CaAu4Sb (F-43m) was studied in r2SCAN, where its states at the Fermi level per eV per atom of its element (Ca 3d) equals 0.19, its states at the Fermi level per eV per atom of its element (Au 5d) equals 0.077, its states at the Fermi level per eV per atom of its element (Sb 5s) equals 0.092 and its states at the Fermi level per eV per atom of its element (Sb 5p) equals 0.81.
Sc₈Hf₂Zr (C2/m, No. 12) was studied in r2SCAN, where its states at the Fermi level per eV per atom of its element (Sc 3d) equals 0.93, its states at the Fermi level per eV per atom of its element (Hf 5d) equals 0.92 and its states at the Fermi level per eV per atom of its element (Zr 4d) equals 0.90.
Within r2SCAN, MgPd₅Cu₄ (P4/mmm, No. 123) is found to have a states at the Fermi level per eV per atom of its element (Pd 4d) of 0.18 and a states at the Fermi level per eV per atom of its element (Cu 3d) of 0.18.
Within r2SCAN+rVV10, Ag₂TaF₈ (C2/m, No. 12) is found to have a states at the Fermi level per eV per atom of its element (Ag 4d) of 0.41, a states at the Fermi level per eV per atom of its element (Ta 5d) of 0.004 and a states at the Fermi level per eV per atom of its element (F 2p) of 0.044.